Calculated properties

compound	space group	theory	result
Ca₂Bi₂Te₂S₃	P3̄m1, #164	r2SCAN+rVV10	net moment 0.00 μB per formula unit
Sc₂FeAl₄Si₂	I4/mmm, #139	r2SCAN	net magnetic moment 0.00 μB per formula unit